First-principles data

With r2SCAN, we obtain for Co5Pt2 (C2/m) a conventional cell volume (Z = 2) of 171.9 Å³.